- Sr$_2$PO$_3$N (Pnma), conduction electrons: HSE06 + SOC Seebeck coefficient at 900 K (doping 1e+18 per cm³) -544 μV/K, Seebeck coefficient at 900 K (doping 1e+19 per cm³) -348 μV/K, Seebeck coefficient at 900 K (doping 1e+20 per cm³) -166 μV/K
- chalcopyrite ZnGeAs$_2$, conduction electrons: HSE06 + SOC Seebeck coefficient at 900 K (doping 1e+18 per cm³) -462 μV/K, Seebeck coefficient at 900 K (doping 1e+19 per cm³) -305 μV/K, Seebeck coefficient at 900 K (doping 1e+20 per cm³) -199 μV/K
- GeSbTe3 (R-3), electrons: HSE06 + SOC Seebeck coefficient at 900 K (doping 1e+18 per cm³) -144 μV/K, Seebeck coefficient at 900 K (doping 1e+19 per cm³) -245 μV/K, Seebeck coefficient at 900 K (doping 1e+20 per cm³) -190 μV/K
- LaB3O6 (C2/c), electrons: r²SCAN + SOC (remark: The electrons are so heavy that they may hop rather than move in bands, which the calculation assumes) Seebeck coefficient at 900 K (doping 1e+18 per cm³) -941 μV/K, Seebeck coefficient at 900 K (doping 1e+19 per cm³) -742 μV/K, Seebeck coefficient at 900 K (doping 1e+20 per cm³) -544 μV/K, Seebeck coefficient at 900 K (doping 1e+21 per cm³) -345 μV/K
- BaZr$_2$O$_5$ (C2/m), conduction electrons: r²SCAN + SOC Seebeck coefficient at 900 K (doping 1e+18 per cm³) -664 μV/K, Seebeck coefficient at 900 K (doping 1e+19 per cm³) -466 μV/K, Seebeck coefficient at 900 K (doping 1e+20 per cm³) -271 μV/K, Seebeck coefficient at 900 K (doping 1e+21 per cm³) -99 μV/K
- CeHf$_3$O$_8$ (P$\bar{1}$), conduction electrons: r²SCAN + SOC (remark: The electrons are so heavy that they may hop rather than move in bands, which the calculation assumes) Seebeck coefficient at 900 K (doping 1e+18 per cm³) -887 μV/K, Seebeck coefficient at 900 K (doping 1e+19 per cm³) -689 μV/K, Seebeck coefficient at 900 K (doping 1e+20 per cm³) -491 μV/K, Seebeck coefficient at 900 K (doping 1e+21 per cm³) -292 μV/K
- Ca$_2$PtO$_4$ (Cmmm), conduction electrons: HSE06 + SOC Seebeck coefficient at 900 K (doping 1e+18 per cm³) -796 μV/K, Seebeck coefficient at 900 K (doping 1e+19 per cm³) -598 μV/K, Seebeck coefficient at 900 K (doping 1e+20 per cm³) -400 μV/K, Seebeck coefficient at 900 K (doping 1e+21 per cm³) -206 μV/K
- Ga$_2$TeSe$_4$ (I4/m), conduction electrons: r²SCAN + SOC Seebeck coefficient at 900 K (doping 1e+18 per cm³) -714 μV/K, Seebeck coefficient at 900 K (doping 1e+19 per cm³) -516 μV/K, Seebeck coefficient at 900 K (doping 1e+20 per cm³) -322 μV/K, Seebeck coefficient at 900 K (doping 1e+21 per cm³) -148 μV/K
- MgRuSn4 (I4/mcm), electrons: HSE06 + SOC Seebeck coefficient at 900 K (doping 1e+18 per cm³) 1 μV/K, Seebeck coefficient at 900 K (doping 1e+19 per cm³) 1 μV/K, Seebeck coefficient at 900 K (doping 1e+20 per cm³) -1 μV/K, Seebeck coefficient at 900 K (doping 1e+21 per cm³) -16 μV/K
- Ba$_3$SrNb$_2$O$_9$ (P6$_3$/mmc), positive charge carriers (holes): r²SCAN + SOC Seebeck coefficient at 900 K (doping 1e+18 per cm³) 778 μV/K, Seebeck coefficient at 900 K (doping 1e+19 per cm³) 580 μV/K, Seebeck coefficient at 900 K (doping 1e+20 per cm³) 383 μV/K, Seebeck coefficient at 900 K (doping 1e+21 per cm³) 195 μV/K
- cubic AlF$_3$, conduction electrons: HSE06 + SOC Seebeck coefficient at 900 K (doping 1e+18 per cm³) -561 μV/K, Seebeck coefficient at 900 K (doping 1e+19 per cm³) -364 μV/K, Seebeck coefficient at 900 K (doping 1e+20 per cm³) -178 μV/K
- Cu2CdSiTeS3 (Cm), electrons: HSE06 + SOC Seebeck coefficient at 900 K (doping 1e+18 per cm³) -465 μV/K, Seebeck coefficient at 900 K (doping 1e+19 per cm³) -274 μV/K, Seebeck coefficient at 900 K (doping 1e+20 per cm³) -132 μV/K
- ordered MgTe$_{0.75}$S$_{0.25}$ (Pmm2), positive charge carriers (holes): r²SCAN + SOC Seebeck coefficient at 900 K (doping 1e+18 per cm³) 654 μV/K, Seebeck coefficient at 900 K (doping 1e+19 per cm³) 455 μV/K, Seebeck coefficient at 900 K (doping 1e+20 per cm³) 259 μV/K, Seebeck coefficient at 900 K (doping 1e+21 per cm³) 100 μV/K
- BaAl$_4$O$_7$ (Pnma), positive charge carriers (holes): r²SCAN + SOC (remark: The holes are so heavy that they may hop rather than move in bands, which the calculation assumes) Seebeck coefficient at 900 K (doping 1e+18 per cm³) 854 μV/K, Seebeck coefficient at 900 K (doping 1e+19 per cm³) 656 μV/K, Seebeck coefficient at 900 K (doping 1e+20 per cm³) 457 μV/K, Seebeck coefficient at 900 K (doping 1e+21 per cm³) 258 μV/K
- Ba$_3$P$_4$O$_{13}$ (P$\bar{1}$), conduction electrons: r²SCAN + SOC Seebeck coefficient at 900 K (doping 1e+18 per cm³) -549 μV/K, Seebeck coefficient at 900 K (doping 1e+19 per cm³) -352 μV/K, Seebeck coefficient at 900 K (doping 1e+20 per cm³) -166 μV/K
- B20 RhSi, conduction electrons: HSE06 + SOC Seebeck coefficient at 900 K (doping 1e+18 per cm³) 17 μV/K, Seebeck coefficient at 900 K (doping 1e+19 per cm³) 17 μV/K, Seebeck coefficient at 900 K (doping 1e+20 per cm³) 10 μV/K, Seebeck coefficient at 900 K (doping 1e+21 per cm³) -44 μV/K
- TiSnO$_4$ (Cm), positive charge carriers (holes): r²SCAN + SOC Seebeck coefficient at 900 K (doping 1e+18 per cm³) 704 μV/K, Seebeck coefficient at 900 K (doping 1e+19 per cm³) 506 μV/K, Seebeck coefficient at 900 K (doping 1e+20 per cm³) 310 μV/K, Seebeck coefficient at 900 K (doping 1e+21 per cm³) 132 μV/K
- K3HSe2O8 (C2/c), holes: HSE06 + SOC Seebeck coefficient at 900 K (doping 1e+18 per cm³) 820 μV/K, Seebeck coefficient at 900 K (doping 1e+19 per cm³) 621 μV/K, Seebeck coefficient at 900 K (doping 1e+20 per cm³) 423 μV/K, Seebeck coefficient at 900 K (doping 1e+21 per cm³) 227 μV/K
- ZrSnTe$_4$ (Cmc2$_1$), conduction electrons: HSE06 + SOC Seebeck coefficient at 900 K (doping 1e+18 per cm³) -18 μV/K, Seebeck coefficient at 900 K (doping 1e+19 per cm³) -323 μV/K, Seebeck coefficient at 900 K (doping 1e+20 per cm³) -246 μV/K, Seebeck coefficient at 900 K (doping 1e+21 per cm³) -88 μV/K
- Sr$_3$CrN$_3$ (P6$_3$/m), conduction electrons: r²SCAN + SOC (remark: The undoped crystal's own electrons and holes change the coefficient by 10 μV/K or more up to 10²⁰ per cm³ at 300 K, up to 10²¹ at 600 K and up to 10²¹ at 900 K, and the second set's often at heavier doping and lower temperature too. Those values, of which some even have their sign reversed, hang on the overlap, and on giving electrons and holes the same relaxation time. r2SCAN can close a real gap. HSE06 gives these bands no gap) Seebeck coefficient at 900 K (doping 1e+18 per cm³) -8 μV/K, Seebeck coefficient at 900 K (doping 1e+19 per cm³) -8 μV/K, Seebeck coefficient at 900 K (doping 1e+20 per cm³) -7 μV/K, Seebeck coefficient at 900 K (doping 1e+21 per cm³) 1 μV/K
- LiGaCl$_4$ (P2$_1$/c), conduction electrons: HSE06 + SOC Seebeck coefficient at 900 K (doping 1e+18 per cm³) -580 μV/K, Seebeck coefficient at 900 K (doping 1e+19 per cm³) -382 μV/K, Seebeck coefficient at 900 K (doping 1e+20 per cm³) -194 μV/K, Seebeck coefficient at 900 K (doping 1e+21 per cm³) -61 μV/K
- Cu2BeSiSe4 (I-42m), holes: r²SCAN + SOC (remark: The undoped crystal's own electrons and holes change the coefficient by 10 μV/K or more up to 10¹⁸ per cm³ at 900 K, and the second set's often at heavier doping and lower temperature too. Those values hang on the gap, and on giving electrons and holes the same relaxation time. r2SCAN usually makes a gap too narrow. HSE06 gives these bands a gap of 1.63 eV) Seebeck coefficient at 900 K (doping 1e+18 per cm³) 495 μV/K, Seebeck coefficient at 900 K (doping 1e+19 per cm³) 508 μV/K, Seebeck coefficient at 900 K (doping 1e+20 per cm³) 318 μV/K, Seebeck coefficient at 900 K (doping 1e+21 per cm³) 159 μV/K
- Ag$_2$MgSiSe$_3$S (Cm), positive charge carriers (holes): r²SCAN + SOC Seebeck coefficient at 900 K (doping 1e+18 per cm³) 739 μV/K, Seebeck coefficient at 900 K (doping 1e+19 per cm³) 543 μV/K, Seebeck coefficient at 900 K (doping 1e+20 per cm³) 346 μV/K, Seebeck coefficient at 900 K (doping 1e+21 per cm³) 161 μV/K
- SrZnAs$_2$O$_7$ (P2$_1$/c), positive charge carriers (holes): HSE06 + SOC (remark: The holes are so heavy that they may hop rather than move in bands, which the calculation assumes) Seebeck coefficient at 900 K (doping 1e+18 per cm³) 843 μV/K, Seebeck coefficient at 900 K (doping 1e+19 per cm³) 645 μV/K, Seebeck coefficient at 900 K (doping 1e+20 per cm³) 447 μV/K, Seebeck coefficient at 900 K (doping 1e+21 per cm³) 248 μV/K
- scheelite-type ScVO$_4$, positive charge carriers (holes): HSE06 + SOC Seebeck coefficient at 900 K (doping 1e+18 per cm³) 851 μV/K, Seebeck coefficient at 900 K (doping 1e+19 per cm³) 653 μV/K, Seebeck coefficient at 900 K (doping 1e+20 per cm³) 455 μV/K, Seebeck coefficient at 900 K (doping 1e+21 per cm³) 257 μV/K
- ordered Mg$_{0.5}$Cd$_{0.5}$O (Cm), conduction electrons: r²SCAN + SOC Seebeck coefficient at 900 K (doping 1e+18 per cm³) -473 μV/K, Seebeck coefficient at 900 K (doping 1e+19 per cm³) -279 μV/K, Seebeck coefficient at 900 K (doping 1e+20 per cm³) -114 μV/K
- Na$_2$UTeO$_7$ (Ama2), positive charge carriers (holes): r²SCAN + SOC (remark: The holes are so heavy that they may hop rather than move in bands, which the calculation assumes) Seebeck coefficient at 900 K (doping 1e+18 per cm³) 813 μV/K, Seebeck coefficient at 900 K (doping 1e+19 per cm³) 614 μV/K, Seebeck coefficient at 900 K (doping 1e+20 per cm³) 416 μV/K, Seebeck coefficient at 900 K (doping 1e+21 per cm³) 214 μV/K
- Ag3VSe2S2 (Cmm2), holes: r²SCAN + SOC (remark: The undoped crystal's own electrons and holes change the coefficient by 10 μV/K or more up to 10¹⁸ per cm³ at 600 K and up to 10¹⁹ at 900 K, and the second set's often at heavier doping and lower temperature too. Those values hang on the gap, and on giving electrons and holes the same relaxation time. r2SCAN usually makes a gap too narrow. HSE06 gives these bands a gap of 1.57 eV) Seebeck coefficient at 900 K (doping 1e+18 per cm³) 429 μV/K, Seebeck coefficient at 900 K (doping 1e+19 per cm³) 462 μV/K, Seebeck coefficient at 900 K (doping 1e+20 per cm³) 329 μV/K, Seebeck coefficient at 900 K (doping 1e+21 per cm³) 147 μV/K
- Ba$_2$SrTi$_3$O$_9$ (Cmm2), conduction electrons: r²SCAN + SOC Seebeck coefficient at 900 K (doping 1e+18 per cm³) -678 μV/K, Seebeck coefficient at 900 K (doping 1e+19 per cm³) -480 μV/K, Seebeck coefficient at 900 K (doping 1e+20 per cm³) -285 μV/K, Seebeck coefficient at 900 K (doping 1e+21 per cm³) -118 μV/K
- La$_2$Ti$_2$SiO$_9$ (C2/m), positive charge carriers (holes): r²SCAN + SOC Seebeck coefficient at 900 K (doping 1e+18 per cm³) 824 μV/K, Seebeck coefficient at 900 K (doping 1e+19 per cm³) 626 μV/K, Seebeck coefficient at 900 K (doping 1e+20 per cm³) 428 μV/K, Seebeck coefficient at 900 K (doping 1e+21 per cm³) 233 μV/K
- Cu2GaAlSe2S2 (C2), holes: HSE06 + SOC Seebeck coefficient at 900 K (doping 1e+18 per cm³) 752 μV/K, Seebeck coefficient at 900 K (doping 1e+19 per cm³) 554 μV/K, Seebeck coefficient at 900 K (doping 1e+20 per cm³) 359 μV/K, Seebeck coefficient at 900 K (doping 1e+21 per cm³) 184 μV/K
- Be$_2$GeSiN$_4$ (I$\bar{4}$), conduction electrons: r²SCAN + SOC Seebeck coefficient at 900 K (doping 1e+18 per cm³) -603 μV/K, Seebeck coefficient at 900 K (doping 1e+19 per cm³) -406 μV/K, Seebeck coefficient at 900 K (doping 1e+20 per cm³) -218 μV/K, Seebeck coefficient at 900 K (doping 1e+21 per cm³) -75 μV/K